Computed values

At the r2SCAN with HSE06 band edges level, a substitutional silicon impurity at the nitrogen site (SiN) in Li8N2Se [No. 109] (remark: further charges may be stable) shows a (3+/0) charge transition level above the VBM of 1.44 eV, a (3+/0) charge transition level below the CBM of 1.56 eV, a (0/1−) charge transition level above the VBM of 2.25 eV and a (0/1−) charge transition level below the CBM of 0.75 eV.